Computed values

Crystal; Space group; Case; Functional; Remark; Result
Al3LaNi2; Cmcm, #63; (110) surface plane, Al termination above Al; r²SCAN; -; work function 3.8 eV
lithium metagallate; R3m, #160; -; AFQMC; -; cohesive energy 4.596 eV/atom
Ca2Ir3Sn; R-3m, #166; -; r²SCAN; -; "plasma frequency 3.42 eV; rms Fermi velocity 3.56 ×10⁵ m/s; resistivity times mean free path 16.2 ×10⁻¹⁶ Ω m²; lowest plasma frequency 3.20 eV; highest plasma frequency 3.83 eV; resistivity times mean free path along best axis 15.0 ×10⁻¹⁶ Ω m²"
Rb2ScNpTe4; P2/m; -; r2SCAN+rVV10; -; volume 36 Å³ per atom
Ag3BiCa4; R-3m, #166; -; r²SCAN; -; calculated band gap with spin-orbit coupling 0.00 eV
beta-NaFeO2-type lithium gallium disulfide; -; -; r²SCAN; signs depend on the cell's orientation; "ions' part of the Pockels coefficient (r33) 0.41 pm/V; ions' part of the Pockels coefficient (r23) -0.07 pm/V; ions' part of the Pockels coefficient (r51) -0.14 pm/V; ions' part of the Pockels coefficient (r13) -0.14 pm/V; ions' part of the Pockels coefficient (r42) -0.07 pm/V"
Ti3TaSn2C2; P3m1; -; r²SCAN; -; "plasma frequency 4.50 eV; rms Fermi velocity 5.01 ×10⁵ m/s; resistivity times mean free path 13.6 ×10⁻¹⁶ Ω m²; lowest plasma frequency 2.81 eV; highest plasma frequency 5.14 eV; resistivity times mean free path along best axis 10.5 ×10⁻¹⁶ Ω m²"
CoNiP2Sr; I-4m2, #119; -; r²SCAN; -; "nearest neighbours (Co–P) 2.23 Å; nearest neighbours (Ni–P) 2.23 Å; nearest neighbours (Sr–P) 3.19 Å"
potassium dimesoperiodate; P6_3/mmc, #194; -; r²SCAN; has imaginary modes; "electronic permittivity 2.59; refractive index 1.61; birefringence 0.063; reflectance below the gap 0.055; electronic polarisability 21.3 Å³ per formula unit; highest polar longitudinal frequency 835 cm-1"
Nb14SbSn; Cmmm, #65; -; r²SCAN; -; "permittivity at 633 nm (ε1) -5.9; permittivity at 633 nm (ε2) 25"
K2Ni3S4; Fmmm; -; r2SCAN shifted to the HSE06 gap; -; "calculated onset above band gap 0.38 eV; onset of direct absorption at 10 per μm 2.84 eV; direct absorption at 589 nm 0.00 per μm; efficiency of an ideal solar cell 0.5 μm thick by direct absorption 10.0 %"
Mg4ZnO4(OH)2; P-3m1; -; r2SCAN+rVV10; -; mean electron effective mass 0.41 electron masses
Zn3CdAt8; P-3m1; -; HSE06+D3; -; calculated band gap 2.1 eV
O12WY6; R-3, #148; -; HSE; -; net magnetic moment 0.0 μB per atom
tetragonal TiSb2(110)/L-Mg2NF(001) junction; -; -; r2SCAN+rVV10; this method failed a lab check: work of separation; work of separation 0.78 J/m²
Sr2YTaO6; Fm-3m; -; r2SCAN shifted to the HSE06 gap; -; "refractive index at long wavelengths 1.95; electronic permittivity 3.80; refractive index at 589 nm 1.99; Abbe number 37; onset of direct absorption at 1 per μm 5.39 eV; calculated onset above band gap 0.34 eV"